Computed values

formula	symmetry	method	VB1–VB2 splitting in the spin channel of the VBM [eV]
rhombohedral Ce<sub>2</sub>SiBr<sub>2</sub>	R-3m	r²SCAN+rVV10	0.00